First-principles data

According to PET-OMAD-S (machine-learned potential), ordered Sn0.125Ge0.25Si0.625 (I-42m, no. 121) (remark: without LO-TO splitting) has a highest phonon wavenumber at q = 0 (without LO–TO splitting) of 473 cm-1.
According to r2SCAN, Rb5Hg3F12 (P-62m, no. 189) has a total spin moment (SOC included) of 0.96 μB per formula unit.
At the r2SCAN+U level, Fe2OF3 (Cm, no. 8) shows a V/N of 12 Å³ per atom.
At the r2SCAN+rVV10 level, Ca3PbSe4(100) (Pm-3m, no. 221) shows a surface energy γ of 0.5 J/m².
According to r2SCAN, MgCu4Ge (F-43m) has a color coordinate L* of 85, a CIELAB red-green coordinate a* of 4, a b* value of 3 and a chroma in the CIE L*a*b* colour space of 5.
At the r2SCAN+rVV10 level, RbAg2TaCl8 (P-1, no. 2) shows a convex hull distance ΔE_hull of 82 meV atom⁻¹, an atomisation energy per atom of 3.57 eV per atom, a volumetric mass density of 4.17 g/cc and a heat of formation with spin-orbit effects included of -1.402 eV per atom.
At the r2SCAN+rVV10 level, the (111) surface of AcAgBi2 (P4/nmm) shows a surface energy γ of 0.8 J/m².
According to a dielectric-dependent hybrid+SOC, K0.5Na0.5Ta0.25Nb0.75O3/LaGaO3 on K0.5Na0.5Ta0.25Nb0.75O3(001) (remark: this method failed a lab check: barrier for electrons) has a conduction band offset of LaGaO3 with respect to K0.5Na0.5Ta0.25Nb0.75O3 of 2.399 eV.
At the r2SCAN+rVV10 level, AgCu5Cl12 (P-1) shows an E_f of -0.7 eV per atom.
According to BLYP, manganese incorporated on the lutetium sublattice in fergusonite LuTaO4 (C2/c, no. 15) (1 of 4 replaced) has a net μ_spin per cell of 4 μ_B and a highest spin moment of any atom of 3.635 μ_B.
At the PBEsol on HSE06 bands+SOC level, cubic ZnS (-1% (110) biaxial strain) shows a direction-averaged μe at 300 K of 459.4 cm²/Vs, an electron mobility μn (avg. in strained plane, T = 300 K) of 452.3 cm²/Vs, a cross-plane electron mobility (normal to the strained plane, 300 K) of 473.6 cm²/Vs, a μh (300 K, directional average) of 54.22 cm²/Vs, a μh (strain-plane average, 300 K) of 67.08 cm²/Vs and a 300 K hole mobility in the direction normal to the strained plane of 28.50 cm²/Vs. Experimentally, unstrained ZnS (sphalerite, F-43m) has an electron mobility of 180 cm²/(V s) (298 K). Experimentally, unstrained ZnS (β, zincblende, F-43m) has a hole mobility of 10 cm²/(V s).
At the optB88-vdW level, BaPtGaSnGe (Aem2) shows a near-Fermi-level density of states (DOS, window half-width ≈ 0.4 eV) of 0.366 states/eV per atom.